r2SCAN+U run on Tc3VTi6O20 [I41md] finished: energy above competing phases = 13 meV/atom
r2SCAN meta-GGA run on SnIn2Se3 [P-3m1] (remark: with spin-orbit coupling) finished: energy above competing phases = 122 meV/atom